Simulation summary

r²SCAN gives Al₄Ga₂O₇ [P-3, trigonal] a volume of the unit cell of 139.9 Å³, a number of formula units Z of 1 and a volume per atom of 10.76 Å³.

vdW-DF2 predicts that MnPt₁₅ [Pm-3m, cubic] has a volume of the unit cell of 278.8 Å³ and a number of atoms in the cell of 16.

PBE predicts that AlAu₂Mn₃ [Fd-3m, cubic] has a volume of the unit cell (96 atoms) of 1608 Å³ and a volume per atom of 16.75 Å³.

HSE06 predicts that Hf₂O₆Th [P2₁/c, monoclinic] has a volume of the unit cell (18 atoms) of 228.8 Å³ and a volume per atom of 12.71 Å³.

PET-OMat-S (machine-learned potential) gives NiW₃ [Pm-3m, cubic] a volume of the unit cell (Z = 1) of 59.51 Å³.

PET-OMat-S (machine-learned potential) predicts that ScTiCo2 [Cmmm] has a volume of the unit cell (8 atoms) of 113.9 Å³.

HISS+SOC gives ordered LaAuAl₀.₅In₀.₅Ga₂ [Pmm2, orthorhombic] a volume of the unit cell of 211.2 Å³ and a number of atoms in the cell of 10.

r²SCAN gives ordered Cd₀.₅Mg₀.₂₅Zn₀.₂₅S₀.₇₅Te₀.₂₅ [Pm, monoclinic] a volume of the unit cell of 203.7 Å³, a number of atoms in the cell of 8 and a volume per atom of 25.46 Å³.

LDA predicts that Au₂Sr [Fd-3m, cubic] has a volume of the unit cell (24 atoms) of 521.7 Å³.

r2SCAN+D3(BJ) predicts that S₅Te₃V₃Zr [P3m1, trigonal] has a volume of the unit cell of 260.2 Å³ and a number of formula units Z of 1.

SG4 predicts that CrB3 [R-3m] has a volume of the unit cell (hexagonal axes) of 185.9 Å³ and a number of atoms in the cell of 24.

r2SCAN+rVV10 gives HgK₂S₄Sn [I-42m, tetragonal] a volume of the unit cell of 401.8 Å³ and a number of atoms in the cell of 16.